Simulation summary

Calculations on the PdGa/silicon(111) contact with r²SCAN yield an interfacial energy per unit area (γ_int) of 0.56 J m-2. Calculations on p-type transport in pyrargyrite (silver thioantimonite) with r2SCAN with spin–orbit coupling yield a S at carrier concentration 1e+18 cm⁻³ and T = 900 K of 553 μV K⁻¹, a S at carrier concentration 1e+19 cm⁻³ and T = 900 K of 365 μV K⁻¹, a S at carrier concentration 1e+20 cm⁻³ and T = 900 K of 180 μV K⁻¹ and a S at carrier concentration 1e+21 cm⁻³ and T = 900 K of 48 μV K⁻¹. With PBEsol, we obtain for Na₄Sn₂Se₃STe₂ in P1, No. 1 an atomic volume of 33.6 Å³/atom. With r2SCAN+U, we obtain for PmMnO₃ in Pnma, No. 62 a promethium 5d occupation number per atom of 1.2, a centroid of the occupied Pm 5d PDOS (E_VBM = 0) of -4.22 eV, a manganese 3d occupation number per atom of 4.9, a centroid of the occupied Mn 3d PDOS (E_VBM = 0) of -4.22 eV, an oxygen 2p occupation number per atom of 5.0 and a centroid of the occupied O 2p PDOS (E_VBM = 0) of -3.72 eV. With r²SCAN, we obtain for the (11-1) surface of K2AgF4 in P21/c (ending in KF over F, F, KF and 2 Ag) an outward shift δz of outer K atoms with respect to mid-slab of -0.11 Å and an outward shift δz of outer F atoms with respect to mid-slab of -0.06 Å. With r²SCAN, we obtain for Ca₄Cu₅O₁₀ in Cmme, No. 67 an electron effective mass along b of 1.1 m_0, an electron effective mass along the a axis of 3.3 m_0 and an electron effective mass along the c axis of 16 m_0. Calculations on cubic calcium sulfide (100) on top of cubic potassium magnesium fluoride (100) with r2SCAN+rVV10 yield a work of separation W_sep of 1.02 J m-2, a shortest film–substrate distance of 2.54 Å and an interface dipole of 0.396 eV. With r²SCAN, we obtain for Ca₅Ga₂Ge₅ in C2/m, No. 12 a plasma frequency ω_p of 2.67 eV, an RMS Fermi velocity of 4.46 ×10⁵ m/s, a ρ·λ of 33.9 ×10⁻¹⁶ Ω m², a min. plasma freq. of 1.27 eV, a Drude plasma energy (maximum over directions) of 3.82 eV and a ρ × λ (best axis) of 17.1 ×10⁻¹⁶ Ω m². Calculations on C₁₃H₁₂ClN₃O₃S in P1̄, No. 2 with r2SCAN+rVV10 yield a mean net atomic charge of C from Bader analysis of 0.25 e, a mean net atomic charge of H from Bader analysis of 0.16 e, a mean net atomic charge of O from Bader analysis of -1.34 e, a mean net atomic charge of N from Bader analysis of -1.36 e, a mean net atomic charge of S from Bader analysis of 3.14 e and a mean net atomic charge of Cl from Bader analysis of -0.24 e. Calculations on the (01-15) surface of Ca4GeSi in R-3m (ending in Ca over Ge, from the bulk band edges) with HSE06 yield a surface IP of 3.73 eV. With r²SCAN, we obtain for La₃Si in Cmcm, No. 63 a stiffness matrix element C11 of 70.4 GPa, a stiffness matrix element C12 of 19.9 GPa, a stiffness matrix element C13 of 23.8 GPa, a stiffness matrix element C22 of 42.9 GPa, a stiffness matrix element C23 of 25.6 GPa and a stiffness matrix element C33 of 62.9 GPa. With r²SCAN, we obtain for YZrGe in I4/mmm, No. 139 a m(Y) of 0.19 Bohr magnetons, a m(Zr) of 0.18 Bohr magnetons and a m(Ge) of -0.04 Bohr magnetons. With r²SCAN, we obtain for Bi₃CmO₆ in R3, No. 146 a ΔE_f of -1.79 eV/atom. Calculations on CB electrons in Ag₅AsSe₄ in P1, No. 1 with HSE06 with spin–orbit coupling yield a (S²σ/τ)_max at T = 300 K subject to abs(S) ≥ 100 μV/K of 6.1 ×10¹⁰ W/(m K² s). Calculations on Ag2CdVTe4 in I-42m (-1% uniaxial strain along [001]) with PBEsol yield a net magnetic moment μ of 0.12 μB per atom. Calculations on interstitial V in V2O3(SeO3)2 in P21/c with r2SCAN+rVV10 with HSE06 band edges (remark: further charges may be stable) yield a transition level ε(+5/+4) measured from the VBM of 0.71 eV, a transition level ε(+5/+4) measured down from the CBM of 2.59 eV, a transition level ε(+4/+3) measured from the VBM of 1.17 eV, a transition level ε(+4/+3) measured down from the CBM of 2.13 eV, a transition level ε(+3/+2) measured from the VBM of 1.86 eV and a transition level ε(+3/+2) measured down from the CBM of 1.44 eV. Calculations on Ag₂FeSe₂O₆ in R3̄m, No. 166 with MACE-MPA-0 (machine-learned potential) (remark: not the ground state) yield an elastic stiffness constant C11 of 122.8 GPa, an elastic stiffness constant C12 of 68.00 GPa, an elastic stiffness constant C13 of 37.33 GPa, an elastic stiffness constant C33 of 87.86 GPa and an elastic stiffness constant C44 of -11.56 GPa. With r²SCAN, we obtain for Mg₂OS in Pmmn, No. 59 (temperature: 600 K) a frequency at which the normalised accumulated lattice thermal conductivity reaches 50% of 137 cm-1 and a frequency at which the normalised accumulated lattice thermal conductivity reaches 90% of 426 cm-1. Calculations on Pd₈GeAs₂ in C2/m, No. 12 with r²SCAN yield a shear modulus G of 30.0 GPa, an elastic modulus (E) of 84.7 GPa, a Poisson's ratio of 0.41, a mass density of 10.6 g/cc, an inverse volume compressibility of 157 GPa and an elastic anisotropy (universal index) of 0.92. Calculations on holes in Si2BAs in I-42d with r2SCAN with spin–orbit coupling (remark: The undoped crystal's own electrons and holes change the coefficient by 10 μV/K or more up to 10¹⁸ per cm³ at 300 K, up to 10¹⁹ at 600 K and up to 10²⁰ at 900 K, and the second set's often at heavier doping and lower temperature too. Those values hang on the gap, and on giving electrons and holes the same relaxation time. r2SCAN usually makes a gap too narrow. HSE06 gives these bands a gap of 0.58 eV) yield a (S²σ/τ)_max at T = 300 K subject to abs(S) ≥ 100 μV/K of 11 ×10¹⁰ W/(m K² s). Calculations on CaTi₂O₅ in C2, No. 5 with r²SCAN yield a r²SCAN energy gap without spin-orbit interaction of 2.51 eV. Calculations on Cu₄PbP₁₀ in R3m, No. 160 with r²SCAN yield a ΔE_hull of 0.0 meV/atom, a crystal binding energy relative to isolated atoms of 3.67 eV/atom, a mass density of 4.60 g/cc and a DFT+SOC formation energy of -0.174 eV/atom. With r²SCAN, we obtain for HfMnFe in Imma, No. 74 a mean Bader atomic volume of hafnium of 14.6 Å^3, a mean Bader atomic volume of manganese of 14.3 Å^3 and a mean Bader atomic volume of iron of 14.9 Å^3. Calculations on BiAlF₆ in R3̄, No. 148 (at 8 GPa) with r²SCAN (remark: without LO-TO splitting) yield a top zone-centre optical mode of 612 cm-1. Calculations on Mg₂ZnO₃ in I4/mmm, No. 139 (+1.6% strain applied along the [001] axis) with r²SCAN yield a strain energy of 1.596 meV/atom and an applied uniaxial stress (σ > 0 for tension) of 3.430 GPa. With r2SCAN shifted to the HSE06 gap, we obtain for ZnSnF₄ in P1̄, No. 2 an energy at which direct absorption first reaches 1 per micrometre of 4.79 eV, a calculated blueshift of the absorption onset from the bandgap of 0.52 eV, an energy at which direct absorption first reaches 10 per micrometre of 5.03 eV, a direct optical absorption coefficient α at λ = 589 nm of 0.00 per μm and an ideal solar cell efficiency η (thickness L = 0.5 μm, direct absorption) of 0.0 %. Calculations on LaSeCl in Pnma, No. 62 with r2SCAN+rVV10 yield a constant-volume specific heat (Cv, 298 K) of 0.282 J/(g K). Calculations on Li₄MnNb₂WO₁₂ in P1, No. 1 with r2SCAN+U yield a ΔE_hull of 43 meV/atom and a mass density of 5.32 g/cc. Calculations on magnesium orthovanadate (Mg₃V₂O₈) in Cmce, No. 64 with r2SCAN shifted to the HSE06 gap yield an energy at which direct absorption first reaches 1 per micrometre of 5.05 eV, a calculated blueshift of the absorption onset from the bandgap of 0.09 eV, an energy at which direct absorption first reaches 10 per micrometre of 5.21 eV, a direct optical absorption coefficient α at λ = 589 nm of 0.00 per μm and an ideal solar cell efficiency η (thickness L = 0.5 μm, direct absorption) of 0.0 %. Calculations on Se on Sn's site in Al4SnSe7 in Pc with r2SCAN+rVV10 with HSE06 band edges yield a transition level ε(+2/+1) measured from the VBM of 0.32 eV, a transition level ε(+2/+1) measured down from the CBM of 2.89 eV, a transition level ε(+1/0) measured from the VBM of 0.62 eV, a transition level ε(+1/0) measured down from the CBM of 2.59 eV, a transition level ε(0/-1) measured from the VBM of 1.43 eV and a transition level ε(0/-1) measured down from the CBM of 1.78 eV. With PBEsol, we obtain for Cu₂Ni₂AsP in P4mm, No. 99 an electronic density of states near the Fermi level (within about 0.2 eV) of 0.647 states/eV per atom, an elastic stiffness constant C11 of 210.1 GPa, an elastic stiffness constant C12 of 105.5 GPa, an elastic stiffness constant C13 of 127.7 GPa, an elastic stiffness constant C33 of 286.7 GPa and an elastic stiffness constant C44 of -2.53 GPa. Calculations on NiCuAl in Cmcm, No. 63 with r²SCAN yield an atomic volume of 11.7 Å³/atom.